Calculated properties

r2SCAN predicts that the (001) surface of Ag4MnSb2S6 in P21/c (ending in S over Sb, from the bulk band edges) has a valence band maximum below the vacuum level of 5.70 eV.
vdW-DF-C09 predicts that hexagonal TiGe in P63/mmc has a softest optical mode frequency at q = 0 (negative if unstable) of 168.9 1/cm.